L10 AuPd by EAM (force field) → alloy formation energy referenced to the Fm-3m phases of palladium and gold -38.91 meV atom⁻¹